ordered Ga1.5Al0.5O3 (R-3, rhombohedral), conduction-band electrons by HSE06 with spin–orbit coupling -> maximum power factor divided by relaxation time at 300 K 2.3 ×10¹⁰ W/(m K² s), maximum power factor divided by relaxation time at 600 K 6.3 ×10¹⁰ W/(m K² s), maximum power factor divided by relaxation time at 900 K 11 ×10¹⁰ W/(m K² s)
CaSn5Se6 (C2/m, monoclinic), conduction-band electrons by r2SCAN with spin–orbit coupling (remark: The undoped crystal's own electrons and holes change the coefficient by 10 μV/K or more up to 10¹⁹ per cm³ at 600 K and up to 10¹⁹ at 900 K, and the second set's often at heavier doping and lower temperature too. Those values hang on the gap, and on giving electrons and holes the same relaxation time. r2SCAN usually makes a gap too narrow. HSE06 gives these bands a gap of 0.35 eV) -> maximum power factor divided by relaxation time at 300 K 7.5 ×10¹⁰ W/(m K² s), maximum power factor divided by relaxation time at 600 K 25 ×10¹⁰ W/(m K² s), maximum power factor divided by relaxation time at 900 K 45 ×10¹⁰ W/(m K² s)
hexagonal Ga2S3 (P61), electrons by r2SCAN with spin–orbit coupling -> (PF/τ)_max (300 K, abs(S) ≥ 100 μV/K) 2.1 ×10¹⁰ W/(m K² s)
Bi14Mo5O36 (C2, monoclinic), conduction-band electrons by HSE06 -> maximum power factor divided by relaxation time at 300 K 3.2 ×10¹⁰ W/(m K² s), maximum power factor divided by relaxation time at 600 K 3.2 ×10¹⁰ W/(m K² s), maximum power factor divided by relaxation time at 900 K 2.8 ×10¹⁰ W/(m K² s)